- rhombohedral Mg4CdSe5 (space group R3m), temperature: 300: Boltzmann equation in PET-MAD, on a structure that the potential relaxed and DFT didn't mean lattice thermal conductivity κL at room temperature (BTE, machine learning potential) 9.32 W/mK, phonon thermal conductivity in the direction of highest conductivity at room temperature from Boltzmann transport calculations with an ML potential 11.32 W/mK, lowest principal lattice thermal conductivity (LTC) at room temperature from a phonon BTE calculation with a machine learning potential (MLP) 5.31 W/mK, ratio of maximum to minimum directional lattice thermal conductivity at room temperature from the Boltzmann transport equation with a machine learning interatomic potential 2.13, MLIP-BTE average κ_lat at room temperature with no isotope scattering 9.98 W/mK, MLIP-BTE average phonon linewidth normalized by frequency at room temperature 0.99 %